Computed values

At the r2SCAN+rVV10 shifted to the HSE06 gap level, C10H12N4O5S2Zn (space group C2/c) shows an onset of direct absorption at 1 per μm of 4.55 eV, a theoretical onset above band gap of 0.03 eV, an onset of direct absorption at 10 per μm of 4.58 eV, a direct absorption at 589 nm of 0.00 per μm and an efficiency of an ideal solar cell 0.5 μm thick by direct absorption of 0.0 %.
At the r2SCAN+U shifted to the HSE06 gap level, BaMn2(P2O7)2 (space group P-1, triclinic) shows an onset of direct absorption at 1 per μm of 3.34 eV, a theoretical onset above band gap of 0.21 eV, an onset of direct absorption at 10 per μm of 4.16 eV, a direct absorption at 589 nm of 0.00 per μm and an efficiency of an ideal solar cell 0.5 μm thick by direct absorption of 1.8 %.
At the r2SCAN+U shifted to the HSE06 gap level, Ni2FeSbO6 (space group R3, rhombohedral) shows an onset of direct absorption at 1 per μm of 3.37 eV, a theoretical onset above band gap of 0.02 eV, an onset of direct absorption at 10 per μm of 3.58 eV, a direct absorption at 589 nm of 0.00 per μm and an efficiency of an ideal solar cell 0.5 μm thick by direct absorption of 1.8 %.
According to r2SCAN shifted to the HSE06 gap, NaH2As3O9 (space group P-1) has an onset of direct absorption at 1 per μm of 5.34 eV, a theoretical onset above band gap of 0.29 eV, an onset of direct absorption at 10 per μm of 5.97 eV, a direct absorption at 589 nm of 0.00 per μm and an efficiency of an ideal solar cell 0.5 μm thick by direct absorption of 0.0 %.